formula & space group & method & energy relative to the Cmcm phase [meV atom⁻¹] \\
\hline
ScSi2 & P6/mmm & RPA@r2SCAN & 187.0 \\